Calculated properties

r²SCAN+U+rVV10 gives CoMnF4 (space group I41md) a magnetization M of 0.00 μB/atom.
r2SCAN gives LiAlF4 (space group I41md) a magnetization M of 0.00 μB/atom.